Q: What does r²SCAN with HSE06 band edges give for interstitial O in Sr2Hf3O8 (C2/m)?
A: The transition level above valence band (-1/-2) is 3.52 eV and the transition level below conduction band (-1/-2) is 2.43 eV.

Q: What does r²SCAN with HSE06 band edges give for interstitial H in Ag2Zr(SeO3)2F2 (Cmce)?
A: The transition level above valence band (+1/-1) is 2.72 eV and the transition level below conduction band (+1/-1) is 1.03 eV.

Task: estimate the r²SCAN with HSE06 band edges result for a P monovacancy (V_{P}) in Mg2P4SiSn (I-4).
Answer: transition level above valence band (+3/+2) 0.07 eV, transition level below conduction band (+3/+2) 2.27 eV, transition level above valence band (+2/+1) 0.13 eV, transition level below conduction band (+2/+1) 2.21 eV, transition level above valence band (+1/0) 1.21 eV and transition level below conduction band (+1/0) 1.13 eV

Q: What does HSE give for P on Ga's site in chalcopyrite InGaP2 (I-42d) (remark: further charges may be stable)?
A: The transition level above valence band (+2/0) is 1.16 eV and the transition level below conduction band (+2/0) is 0.81 eV.

Q: What does r²SCAN+rVV10 with HSE06 band edges give for a F substitutional on S (F_{S}) in Cd2MgSSe2 (Cmc21) (remark: further charges may be stable)?
A: The transition level above valence band (+1/-1) is 1.98 eV and the transition level below conduction band (+1/-1) is 0.49 eV.

Q: What does HSE give for a Zn substitutional on Ga (Zn_{Ga}) in hexagonal gallium sesquisulfide (6a site at (0.01, 0.33, 0)) (remark: further charges may be stable)?
A: The transition level above valence band (0/-1) is 0.53 eV and the transition level below conduction band (0/-1) is 2.39 eV.

Q: What does HSE give for interstitial H (H_{i}) in MgZn7O8 (magnesium zinc oxide) (Cm)?
A: The transition level above valence band (+1/0) is 2.77 eV and the transition level below conduction band (+1/0) is 0.04 eV.

Q: What does r²SCAN with HSE06 band edges give for a K self-interstitial (K_{i}) in KNd(SO4)2·H2O (P21/c) (remark: further charges may be stable; 4f levels left out)?
A: The transition level above valence band (+1/0) is 5.25 eV and the transition level below conduction band (+1/0) is 2.29 eV.

Q: What does r²SCAN with HSE06 band edges give for a Ti-on-Mg antisite defect (Ti_{Mg}) in geikielite (magnesium metatitanate) (remark: further charges may be stable)?
A: The transition level above valence band (+2/+1) is 3.93 eV, the transition level below conduction band (+2/+1) is 1.38 eV, the transition level above valence band (+1/0) is 4.33 eV, the transition level below conduction band (+1/0) is 0.98 eV and the transition level above valence band (0/-1) is 4.59 eV.

Q: What does r²SCAN+rVV10 with HSE06 band edges give for a Bi self-interstitial (Bi_{i}) in bismuth iodide (P-31m) (remark: further charges may be stable)?
A: The transition level above valence band (+3/+1) is 1.71 eV, the transition level below conduction band (+3/+1) is 1.18 eV, the transition level above valence band (+1/-1) is 1.75 eV and the transition level below conduction band (+1/-1) is 1.13 eV.

Q: What does HSE give for interstitial O in LaV2O6(IO3) (Pbcm) (remark: further charges may be stable)?
A: The transition level above valence band (+4/+2) is 0.98 eV, the transition level below conduction band (+4/+2) is 2.97 eV, the transition level above valence band (+2/0) is 1.16 eV, the transition level below conduction band (+2/0) is 2.80 eV, the transition level above valence band (0/-2) is 2.95 eV and the transition level below conduction band (0/-2) is 1.01 eV.

Task: estimate the r²SCAN with HSE06 band edges result for a N self-interstitial (N_{i}) in Ba2N8Si5 (Pmn21).
Answer: transition level above valence band (+1/0) 1.03 eV, transition level below conduction band (+1/0) 3.10 eV, transition level above valence band (0/-1) 2.17 eV, transition level below conduction band (0/-1) 1.95 eV, transition level above valence band (-1/-3) 3.42 eV and transition level below conduction band (-1/-3) 0.70 eV